DFT results

| Formula | Space group | Functional | Assured DOS mass md* for holes from HSE06 [m_0] |
|---|---|---|---|
| ZrTe2Br5 | C2/m, monoclinic | DFT-HSE06 | 3.11 |